Ni$_{2}$PtFe (P4mm, #99) by MACE-MPA-0 (machine-learned potential) → unit-cell volume 50.44 Å³, number of formula units Z 1
AlMo4S8 (F-43m) by r²SCAN → unit-cell volume (Z = 4) 937.6 Å³